Crystal  Space group  Case  Method  Vibrational entropy at 300 K from SCPH with an r2SCAN-corrected machine-learning potential [J/(mol K)]  Dynamical stabilization temperature (SCPH, r2SCAN-corrected potential) [K]
BaGaSiH  P3m1  temperature: 300  self-consistent phonons (a learned potential corrected by r2SCAN, on DFT's structure as the potential relaxed it when warm)  108.0  0.0
ZnMoN2  No. 194  temperature: 300  self-consistent phonons (a learned potential corrected by r2SCAN, on DFT's structure as the potential relaxed it when warm)  70.8  0.0